Calculated properties

formula  space group  theory  states at the Fermi level [per eV per atom]
Hf$_{4}$MgTe$_{8}$  No. 166  r2SCAN+rVV10  0.38
IrPdCuS$_{4}$  No. 74  r2SCAN  0.12
niobium dioxide  No. 5  r2SCAN  0.12
Au$_{3}$NbZr$_{4}$  No. 123  r2SCAN  0.95
BaRhIrCu  R3m  r2SCAN  0.63
La8ZnGa2  C2/m  r2SCAN  0.95
Pt$_{3}$Pd$_{12}$Rh  No. 123  r2SCAN  1.40
MoW$_{3}$V$_{3}$  No. 2  r2SCAN  0.61
Ru$_{2}$VTa$_{3}$  No. 65  r2SCAN  0.45
IrRh$_{2}$Mg  No. 65  r2SCAN  0.77
IrFeMg$_{2}$Ge$_{2}$  No. 72  r2SCAN  0.20
Mg2AgAu4In  R-3m  r2SCAN  0.25
Ga$_{8}$Pd$_{3}$Y$_{3}$  No. 71  r2SCAN  0.37
Sn$_{3}$Rh$_{4}$Y  No. 166  r2SCAN  0.43
PtCoSr$_{2}$O$_{6}$  No. 2  r2SCAN+U  0.42
YPdAg2  I4/mmm  r2SCAN  0.32
Ti$_{4}$Hf$_{2}$C$_{3}$P$_{3}$  No. 15  r2SCAN  0.55
Ta3Sb  Pm-3n  r2SCAN  0.30
BaNiAu11  C2/m  r2SCAN  0.32
Mg$_{2}$YGe  No. 123  r2SCAN  0.31
TiCrMnIr  F-43m  r2SCAN  0.029
Sn$_{4}$VMg  No. 140  r2SCAN  0.39
CoLaC$_{2}$  No. 38  r2SCAN  0.30
CsCl-type PdLu  No. 221  r2SCAN  0.52